Calculations on Os2NbGa [Fm-3m] with r2SCAN yield a volume of the conventional unit cell of 238.9 Å³ and a number of atoms in the cell of 16.
With PBEsol, we obtain for the strontium nickel ruthenium germanide SrNiRuGe2 [No. 119] a volume of the conventional unit cell of 180.1 Å³ and a number of atoms in the cell of 10.
With rev-vdW-DF2, we obtain for the tantalum niobium palladium selenide Ta6NbPdSe [No. 129] a volume of the unit cell (Z = 2) of 321.8 Å³ and a volume per atom of 17.88 Å³.
Calculations on the chromium beryllium carbide CrBe31C16 [No. 217] with r2SCAN yield a cell volume V (96 atoms) of 665.3 Å³.